DFT results

Compound, Space group, Case, Theory, Result
Rb3KH4, Cmmm, -, GGA-PBEsol, incompressibility 13 GPa
Fe5As4, I4/m, -, r²SCAN, net magnetic moment μ 1.26 μB/atom
MnAsSe, P21/c, -, r²SCAN, average spin moment per Mn atom including induced moments 4 μ_B
MgV6O5F19, P1, -, r2SCAN+U+rVV10, single-crystal elastic constant C24 0.1 GPa; single-crystal elastic constant C25 -0.9 GPa; single-crystal elastic constant C26 -7.0 GPa; single-crystal elastic constant C34 0.1 GPa; single-crystal elastic constant C35 -1.3 GPa; single-crystal elastic constant C36 -2.7 GPa
C5H9N2NaO6, P-1, -, r2SCAN+rVV10, E_hull 273 meV per atom; cohesive energy per atom 4.44 eV per atom; ρ 1.67 g/cm3
RhSb, Pnma, "(101) surface, ending in Sb over Rh2Sb", r²SCAN, surface energy σ 0.97 J/m2
KPuGe2Br8, P-1, -, r2SCAN+rVV10, E_hull 67 meV per atom; cohesive energy per atom 3.26 eV per atom; ρ 4.34 g/cm3; ΔEf with SOC -1.197 eV per atom
Li2Ti3N4, R-3m, -, r²SCAN, net magnetic moment μ 0.00 μB/atom